First-principles data

At the r2SCAN+U+rVV10 level, CrSn2O6 (P21/c) shows a unit cell volume of 795.6 Å³ and a number of formula units Z of 8. At the LDA level, Cu3Au-type CrPt3 shows a conventional cell volume (Z = 1) of 56.33 Å³. According to r²SCAN, AuCd2AlTe4 (I-42m) has a cell volume V (Z = 2) of 518.2 Å³. According to PBE+U, PrCo7O12 (Immm) has a cell volume V of 374.4 Å³ and a number of formula units Z of 2. According to r2SCAN+D3(BJ), Ga2SeS (R3m) has a unit-cell volume (hexagonal axes) of 552.1 Å³, a number of formula units Z of 6 and a volume per atom of 23.00 Å³. According to r2SCAN+rVV10, NiGe (P4/nmm) has a unit cell volume of 51.30 Å³ and a number of atoms in the cell of 4. At the HSE06 level, Ba3Ca2Si2N6 (C2/c) shows a unit cell volume of 889.7 Å³, a number of atoms in the cell of 52 and a volume per atom of 17.11 Å³. According to optB88-vdW, In2Ga2AlSb5 (I-4m2) has a unit-cell volume of 659.4 Å³ and a number of formula units Z of 2. According to PBE+rVV10L, Sn2SSe (P2_1/m) has a cell volume V of 205.9 Å³ and a number of formula units Z of 2. At the r²SCAN level, InGa2Al3Sb6 (Pmm2) shows a volume of the conventional unit cell (12 atoms) of 361.8 Å³. According to PET-MAD-S 1.6 (machine-learned potential), PbGeSi (P-3m1) has a unit-cell volume of 158.5 Å³ and a number of formula units Z of 2. At the PET-OMat-S (machine-learned potential) level, β-InGaO3 shows a unit-cell volume of 257.3 Å³, a number of formula units Z of 4 and a volume per atom of 12.86 Å³. At the PET-OMat-S (machine-learned potential) level, RuCoCu2Al5 (Imm2) shows a unit-cell volume of 286.9 Å³ and a number of atoms in the cell of 18. At the SevenNet-0 (machine-learned potential) level, Pd6Au2CdAg3 (I4mm) shows a unit cell volume of 406.5 Å³ and a number of formula units Z of 2. According to MACE-MPA-0 (machine-learned potential), TiFeRhGe (F-43m) has a unit-cell volume (Z = 4) of 212.4 Å³. According to r²SCAN, Pd7Al (I4/mmm) has a volume of the unit cell of 235.8 Å³ and a number of formula units Z of 2.